| crystal | space group | theory | result |
|---|---|---|---|
| Zr3Ti3SiAs2 | P-62m | r2SCAN | Im ε_inter at ħω = 0.5 eV 37; Im ε_inter at ħω = 0.75 eV 36; Im ε_inter at ħω = 1 eV 35; Im ε_inter at ħω = 1.25 eV 33; Im ε_inter at ħω = 1.5 eV 41; Im ε_inter at ħω = 2 eV 24 |
| VCrP2 | P-3m1 | r2SCAN | Im ε_inter at ħω = 0.5 eV 35; Im ε_inter at ħω = 0.75 eV 52; Im ε_inter at ħω = 1 eV 39; Im ε_inter at ħω = 1.25 eV 29; Im ε_inter at ħω = 1.5 eV 27; Im ε_inter at ħω = 2 eV 17 |
| Ba6MgAg5 | Cmmm | r2SCAN | Im ε_inter at ħω = 3 eV 8.1; Im ε_inter at ħω = 5 eV 3.9 |
| SrNi2RhGa4 | R-3m | r2SCAN | Im ε_inter at ħω = 3 eV 7.6; Im ε_inter at ħω = 5 eV 8.7 |